First-principles data

Task: estimate the r2SCAN result for triclinic lithium lead oxide Li6Pb2O7 [P-1, triclinic].
Answer: rms atomic displacement of lithium per Cartesian direction at 0 K 0.087 Å, rms atomic displacement of lead per Cartesian direction at 0 K 0.030 Å and rms atomic displacement of oxygen per Cartesian direction at 0 K 0.063 Å

Task: estimate the r2SCAN result for MgPtSc2O6 [R-3].
Answer: rms atomic displacement of magnesium per Cartesian direction at 0 K 0.049 Å, rms atomic displacement of platinum per Cartesian direction at 0 K 0.025 Å, rms atomic displacement of scandium per Cartesian direction at 0 K 0.041 Å and rms atomic displacement of oxygen per Cartesian direction at 0 K 0.053 Å

Q: What does r2SCAN+rVV10 give for SrCa5Se6 [C2/m]?
A: The rms atomic displacement of strontium per Cartesian direction at 0 K is 0.042 Å, the rms atomic displacement of calcium per Cartesian direction at 0 K is 0.052 Å and the rms atomic displacement of selenium per Cartesian direction at 0 K is 0.043 Å.

Task: estimate the r2SCAN result for orthorhombic copper oxychloride [Pnma, orthorhombic].
Answer: rms atomic displacement of copper per Cartesian direction at 0 K 0.044 Å, rms atomic displacement of oxygen per Cartesian direction at 0 K 0.060 Å, rms atomic displacement of hydrogen per Cartesian direction at 0 K 0.133 Å and rms atomic displacement of chlorine per Cartesian direction at 0 K 0.061 Å